First-principles data

PBEsol predicts that TaPt3 [P4/mmm] has a mass density of 20.53 g/cm³, a nearest-neighbor distance averaged over all atoms of 2.770 Å, an a-axis lattice constant of 2.792 Å, a lattice constant c of 7.951 Å and an average nearest-neighbor distance at the 12-coordinate Ta site of 2.773 Å.
r2SCAN predicts that NiPd5In4 [C2/m] has a mass density of 9.396 g/cm³, a nearest-neighbor distance averaged over all atoms of 2.666 Å, an a-axis lattice constant of 17.36 Å, a unit-cell parameter b of 3.958 Å, a lattice constant c of 5.472 Å and a β (conventional cell) of 99.22 degrees.
r2SCAN gives NbCr3CN3 [P3m1] a mass density of 7.053 g/cm³, a nearest-neighbor distance averaged over all atoms of 2.051 Å, an a-axis lattice constant of 2.788 Å, a lattice constant c of 10.60 Å and an average nearest-neighbor distance at the 6-coordinate Cr site of 2.041 Å.
r2SCAN gives PaFe2 [Fd-3m] a mass density of 12.20 g/cm³, an energy above the convex hull of competing phases of 14 meV/atom, an E_coh of 5.24 eV per atom and a N(EF) of 0.94 per eV per atom.
HSEsol gives BaAg2GeTe4 [I222] a mass density of 6.17 g/cm³ and an energy above the convex hull of competing phases of 19 meV/atom.
PBEsol gives quaternary Heusler CrFeCoGe [F-43m] ((001) plane strained biaxially by -1.6%) a mass density of 8.920 g/cm³, a nearest-neighbor distance averaged over all atoms of 2.438 Å, a shortest Co nearest-neighbour distance of 2.438 Å, a longest Co–X distance (X = first-shell neighbor) of 2.438 Å and a strain perpendicular to the (001) plane of 2.787 %.
r2SCAN predicts that TiNi2Ge2 [I4/mmm] has a mass density of 7.428 g/cm³, a nearest-neighbor distance averaged over all atoms of 2.411 Å, an a-axis lattice constant of 3.680 Å, a lattice constant c of 10.25 Å and a Ge–neighbour distance averaged over the 5 closest atoms of 2.313 Å.
r2SCAN gives Ru2SiO6 [P21] a mass density of 5.44 g/cm³, an energy above the convex hull of competing phases of 73 meV/atom, an E_coh of 5.54 eV per atom and a N(EF) of 0.25 per eV per atom.
r2SCAN predicts that Y2AgCuO4 [Amm2] has a mass density of 6.55 g/cm³, an energy above the convex hull of competing phases of 68 meV/atom, an E_coh of 5.84 eV per atom and a N(EF) of 0.11 per eV per atom.
r2SCAN predicts that ZrTiIr4Cu2 [P4/mmm] (SL with (m, n) = (2, 2)) has a mass density of 14.90 g/cm³, a nearest-neighbor distance averaged over all atoms of 2.680 Å, an a-axis lattice constant of 3.968 Å, a lattice constant c of 14.65 Å, a Zr–neighbour distance averaged over the 12 closest atoms of 2.772 Å and a Ti–neighbour distance averaged over the 12 closest atoms of 2.699 Å.
r²SCAN+rVV10 gives a-Ge40Te31S29 (at.%) (remark: a learned potential made the glass) a ρ of 4.435 g/cm³, an elastic modulus of 25.456 GPa, an average coordination number of 2.813, a bond length averaged over all bonds of 2.479 Å and a formation energy per atom (E_form) of -0.085 eV per atom.
r²SCAN+rVV10 predicts that amorphous Zr65Hf22Al13 oxide (remark: a learned potential made the glass) has a ρ of 6.270 g/cm³, an elastic modulus of 155.242 GPa, an avg. CN of cations of 6.360, a bond length averaged over all bonds of 2.101 Å and a formation energy per atom (E_form) of -3.630 eV per atom.
r²SCAN+rVV10 gives Ba2RuC18H18Cl6 [P-1] a mass density of 2.72 g/cm³, an energy above the convex hull of competing phases of 80 meV/atom and an E_coh of 4.94 eV per atom.
r2SCAN predicts that Ta5N3 [P31m] has a mass density of 15.47 g/cm³, an energy above the convex hull of competing phases of 89 meV/atom, an E_coh of 7.80 eV per atom and a N(EF) of 0.28 per eV per atom.
r2SCAN gives Ti3Ir2PtBe6 [Immm] a mass density of 9.44 g/cm³, an energy above the convex hull of competing phases of 105 meV/atom, an E_coh of 5.36 eV per atom and a N(EF) of 0.23 per eV per atom.
r²SCAN+U predicts that Cr2(PO4)3 [R-3c] has a mass density of 3.03 g/cm³.
r²SCAN+U predicts that SrBiCoSbO6 [P21] has a mass density of 7.38 g/cm³ and an energy above the convex hull of competing phases of 22 meV/atom.
r2SCAN predicts that ScAlB2N4 [Pm] has a mass density of 3.518 g/cm³, a nearest-neighbor distance averaged over all atoms of 1.679 Å, an a-axis lattice constant of 4.549 Å, a unit-cell parameter b of 2.921 Å, a lattice constant c of 5.314 Å and a β (conventional cell) of 90.49 degrees.
r²SCAN+rVV10 predicts that a-(SnO2)0.54(Ga2O3)0.255(In2O3)0.204 (remark: a learned potential made the glass) has a ρ of 6.28 g/cm³.
r²SCAN+rVV10 gives Fe4VSe5 [C2221] a mass density of 6.28 g/cm³, an energy above the convex hull of competing phases of 105 meV/atom and an E_coh of 4.24 eV per atom.
r²SCAN+rVV10 predicts that amorphous Al91Si9 oxide (remark: a learned potential made the glass) has a ρ of 3.17 g/cm³.
r²SCAN+rVV10 predicts that Cu2TeS2 [C2/m] has a mass density of 5.88 g/cm³, an energy above the convex hull of competing phases of 234 meV/atom, an E_coh of 3.38 eV per atom and a N(EF) of 0.23 per eV per atom.
r²SCAN+U gives claudetite II (As2O3) [P21/c] a mass density of 4.03 g/cm³ and an energy above the convex hull of competing phases of -118 meV/atom. When As2O3 (P21/c) is measured, the density is 4020 kg/m³ (monoclinic (claudetite II)).
r2SCAN predicts that Fe2CrMn [Fm-3m] (remark: doubtful) has a mass density of 7.402 g/cm³, a nearest-neighbor distance averaged over all atoms of 2.516 Å, an a-axis lattice constant of 5.811 Å and an average nearest-neighbor distance at the 8-coordinate Fe site of 2.516 Å.
PBEsol gives Y2Sc4SiS5 [C2/m] a mass density of 4.03 g/cm³, an energy above the convex hull of competing phases of 39 meV/atom and a N(EF) of 0.43 per eV per atom.
r2SCAN predicts that SrMgAuSiGe [C2221] has a mass density of 6.452 g/cm³, a nearest-neighbor distance averaged over all atoms of 2.682 Å, an a-axis lattice constant of 6.181 Å, a unit-cell parameter b of 11.05 Å, a lattice constant c of 6.171 Å and a Si–neighbour distance averaged over the 5 closest atoms of 2.588 Å.
PBEsol gives SmPt2Zn2 [P4/mmm] a mass density of 11.94 g/cm³, a nearest-neighbor distance averaged over all atoms of 2.661 Å, an a-axis lattice constant of 4.076 Å, a lattice constant c of 5.620 Å and an average nearest-neighbor distance at the 16-coordinate Sm site of 3.317 Å.
r2SCAN gives MgPtIn [F-43m] a mass density of 8.798 g/cm³, a nearest-neighbor distance averaged over all atoms of 2.736 Å, an a-axis lattice constant of 6.319 Å and an average nearest-neighbor distance at the 8-coordinate Pt site of 2.736 Å.
r2SCAN predicts that Ag2HfF7 [C2/c] has a mass density of 7.35 g/cm³.
r²SCAN+rVV10 gives cinnabar-type mercury selenide a mass density of 8.89 g/cm³, an energy above the convex hull of competing phases of -157 meV/atom and an E_coh of 1.98 eV per atom. Experimentally, HgSe (F-43m) has a cohesive energy of 1.73 eV per atom. Experimentally, HgSe (cubic, F-43m) has a density of 8.21 g/cm³ (298 K).
r2SCAN gives TbCo9Si2 [I41/amd] a mass density of 8.45 g/cm³.
r2SCAN gives Co85P15 metallic glass (at.%) (remark: a learned potential made the glass) a ρ of 8.343 g/cm³, an average coordination number of 12.23, a bond length averaged over all bonds of 2.486 Å and a formation energy per atom (E_form) of -0.044 eV per atom.